First-principles data

Calculations on Mg on In's site in Sr3InRhO6 (R-3c) with HSE06 hybrid DFT (remark: further charges may be stable) yield a (−1/0) charge transition level above the VBM of 0.82 eV and a (−1/0) charge transition level below the CBM of 2.50 eV.
Calculations on tetragonal GaGeLaMg2 (#107) with r2SCAN meta-GGA yield a principal component of the electric field gradient at the germanium site of 7.15 ×10²¹ V/m², a germanium electric field gradient (EFG) asymmetry parameter of 0.00, a magnitude of C_Q(Ge) of 33.9 MHz and a highest NQR transition frequency for Ge of 5.65 MHz.
With r2SCAN meta-GGA, we obtain for trigonal C4Si2TiW (#156) a density of 6.002 g/cm³, a ⟨d_NN⟩ of 1.931 Å, a lattice parameter a of 3.157 Å, a unit-cell parameter c of 10.77 Å and a Ti-site bond length averaged over the 4 nearest neighbours of 2.017 Å.
Calculations on Ba15SrBi8Al8O48 (F-43m) (wavelength: 580, thickness: 500, diameter: 5, bias: 0, gap: HSE06, bands: semilocal, electron mobility: 260) with a device simulation on DFT inputs (remark: with an input set by hand) yield a photodiode electron mobility μ_n of 260.0 cm2/V·s.
Calculations on ScHfCu6 (Pmm2) with r2SCAN meta-GGA yield a magnitude of C_Q(Hf) of 803 MHz and a highest NQR transition frequency for Hf of 166 MHz.
With r2SCAN+D3(BJ), we obtain for triclinic As3F4O4P (#1) a CBM effective mass of 1.05 m_e.
Calculations on Cd3STe2 (P3m1) with HSE06 hybrid DFT yield a formation energy of -0.6 eV/atom.
With r2SCAN meta-GGA, we obtain for rhombohedral Cu5Sc2Zn12 (#166) a wavelength of the reflectance dip of 450 nm and a reflectance at the dip of 39 %.
Calculations on orthorhombic Cu2MgP4 (#70) with r2SCAN meta-GGA yield a K_0 of 92 GPa.
Calculations on defect chalcopyrite Ga2MnSe4 with r2SCAN, with HSE06's ε∞ yield a highest zone-centre phonon wavenumber with the longitudinal-optical (LO) correction of 275 1/cm.
With r2SCAN meta-GGA, we obtain for orthorhombic Fe3Ga3Mn2 (#47) an electronic DOS in a window of about ±0.2 eV centered on the Fermi energy of 0.557 states/eV per atom, a spin polarization near the Fermi level of -20.46 % and a highest spin moment of any atom of 3.200 μ_B.
With HSE06 with spin–orbit coupling, we obtain for the InAsP (P fraction 0.75)/AlAsSb (Sb fraction 0.5) heterojunction (substrate: InP(001)) an E_c(AlAs0.5Sb0.5) - E_c(InAs0.25P0.75) of 0.736 eV, an E_v(InAs0.25P0.75) - E_v(AlAs0.5Sb0.5) of -0.263 eV, a calculated bandgap of InAs0.25P0.75 of 1.094 eV and a calculated bandgap of AlAs0.5Sb0.5 of 1.566 eV.
Calculations on orthorhombic CaHfO3 with r2SCAN meta-GGA yield an E_above_hull of 0.0 meV/atom, a crystal binding energy relative to isolated atoms of 7.05 eV/atom, a density of 6.98 g/cm³ and a heat of formation with spin-orbit effects included of -3.652 eV/atom. As measured, it has a formation enthalpy of -425.1 kcal/mol (298 K).
Calculations on monoclinic BiInNa2Se4 (#10) with GGA-PBEsol yield a calculated energy band gap of 0.6 eV.
Calculations on Mo7Si16PO48 (P1) with r2SCAN+U yield a volume of 12 Å^3/atom.
Calculations on triclinic ClMnO6Se2Sm (#2) (temp. 300 K) with r2SCAN+U yield a Λ_median of heat-carrying phonons of 17 nm, a median phonon group velocity (heat-carrying modes) of 2.1 km/s and a median relaxation time τ of the heat carriers of 6.8 ps.
Calculations on cubic Ba2FeO6Sb (#225) with r2SCAN+U and HSE06 yield a strongest infrared line wavenumber of 230 1/cm, an integrated intensity of the strongest infrared absorption band of 5257 km/mol, a total integrated IR intensity of 10211 km/mol and a highest infrared-active longitudinal optical mode frequency of 679 1/cm.
Calculations on orthorhombic MnOSSr (#62) with r2SCAN meta-GGA yield a calculated energy band gap of 2.5 eV.
Calculations on InAs(110) (F-43m) deposited on NaI(100) (Fm-3m) with r2SCAN+rVV10 yield a separation work of 0.194 J/m², a shortest distance across the interface of 3.14 Å and an interface dipole Δ of 0.652 eV.
Calculations on orthorhombic FeO7SbY2 (#74) with r2SCAN+U yield a second-order elastic constant C44 of 93.4 GPa, a second-order elastic constant C55 of 101 GPa and a second-order elastic constant C66 of 112 GPa.
With r2SCAN, from the optical spectrum, we obtain for cubic AgSe (#216) (wavelength: 633, thickness: 10) a Drude plasma energy ħω_p of 5.15 eV.
With r2SCAN meta-GGA, we obtain for rhombohedral Cr2S3 (temp. 300 K) a cubic-to-harmonic force ratio in percent at classical thermal displacements of 16, a percentage contribution of four-phonon processes to the scattering of heat-carrying phonons of 4 and a tunnelling contribution as a percentage of thermal conductivity of 1.
Calculations on hexagonal AlBBaF2O3 (#190) (temp. 300 K) with r2SCAN meta-GGA yield a phononic part of the thermal conductivity of 3.1 W m⁻¹ K⁻¹, a κ_L (isotopically pure) of 3.1 W m⁻¹ K⁻¹, a lattice thermal conductivity κ_L for 100 nm grains of 2.5 W m⁻¹ K⁻¹, a lattice contribution to the thermal diffusivity of 1.3 mm²/s, an isochoric heat capacity Cv of 2.37 MJ/(m³ K) and a heat-capacity-weighted mean anharmonic linewidth relative to frequency (%) of 2.1.
With HSE12s+SOC, we obtain for HfW2N (P4/nmm) (on the lattice of HfTa2N) a calculated energy band gap of 0.0 eV.
Calculations on rhombohedral Al9Ca2La (#166) with r2SCAN meta-GGA yield a product of resistivity and electron mean free path along the least favourable axis of 20.7 ×10⁻¹⁶ Ω m².
With r2SCAN+rVV10 and HSE06, we obtain for BaGdCl5 (C2/c) a high-frequency relative permittivity of 3.39, an ionic dielectric constant of 9.03, a n of 1.84, a birefringence δ of 0.034, an optical reflectivity at photon energies below E_g of 0.087 and an electronic dipole polarizability of 18.9 Å³ per formula unit.
With r2SCAN meta-GGA, we obtain for tetragonal La2O2P2RhRu (#115) a DOS at E_F of 0.15 per eV per atom.
With r2SCAN meta-GGA, we obtain for monoclinic Cu2HfSSeTe (#12) a Te a-axis RMS displacement at 298 K of 0.089 Å, an rms displacement u_rms of Te along [010] at T = 298 K of 0.089 Å, a u_rms,∥c(Te, 298 K) of 0.087 Å, a Se a-axis RMS displacement at 298 K of 0.100 Å, an rms displacement u_rms of Se along [010] at T = 298 K of 0.104 Å and a u_rms,∥c(Se, 298 K) of 0.098 Å.
Calculations on rhombohedral CePu3S8Tl4 (#166) with r2SCAN+rVV10 yield a saturation magnetisation μ_0M_s of 0.43 T.
Calculations on orthorhombic Ag2MnZn4 (#65) with r2SCAN meta-GGA yield a local magnetic moment on Mn of 3.85 μ_B.
Calculations on monoclinic AsHSr (#11) (-0.8% (010) biaxial strain) with HSE06 hybrid DFT yield a lowest q = 0 optical phonon frequency ν_opt (minus sign if imaginary) of 63.26 1/cm.
Calculations on Ca3Ag4Si3 (Immm) with r2SCAN meta-GGA yield a density of 4.96 g/cm³, a decomposition energy ΔE_d (compound minus competing phases) of 64 meV/atom, a crystal binding energy relative to isolated atoms of 3.51 eV/atom and a total density of states (TDOS) at E_F of 0.40 per eV per atom.